Simulation summary

Crystal, Space group, Theory, Bandwidth of hyperbolic dispersion [eV], Metric chroma (C*), Lightness L*, Redness (a*), CIELAB b*, Minimum plasma energy over polarizations [eV]
Cu2MnAl Heusler alloy, Fm-3m, r2SCAN, 0.00, 30, 75, 16, 25, 7.26
Ga6Co5Mn, "Immm, no. 71", r2SCAN, 0.00, 7, 75.1, 0.00, 7, 1.54
Au3Sr2As, "Fmmm, no. 69", r2SCAN+rVV10, 0.11, 6, 75, 1, 6, 0.99
Ga2Cu, "Fm-3m, no. 225", r2SCAN, 0.00, 15, 84, -7, -13, 9.13
CaMgNi4, F-43m, r2SCAN, 0.00, 10, 83, -2, 10, 3.36
Mn2Pa, "I4/mmm, no. 139", r2SCAN, 0.00, 8, 83, 3, 7, 3.53
La5Ge5Si2, "Cmcm, no. 63", r2SCAN, 0.00, 5, 73, 2, 4, 1.50
MoW7, "Im-3m, no. 229", r2SCAN, 0.00, 3, 79.4, -2, 3, 7.44
BaSn3, P63/mmc, r2SCAN, 0.56, 4, 81, 4, -3, 2.65
Re2Sc5C7, "Cmmm, no. 65", r2SCAN, 0.06, 2, 71, 2, -1, 1.15